Calculated properties

Sr3In4O9 (space group R32) by WC (remark: doubtful: it includes the strain energy of another functional's geometry) → formation energy per atom -2.13 eV/atom